BaS4O13 [#15]
functional: HSE06
clamped-ion dielectric permittivity ε(∞): 2.38
n: 1.54
optical birefringence: 0.042
reflectance R (hν < Eg): 0.045
electronic polarizability: 19.8 Å³ per formula unit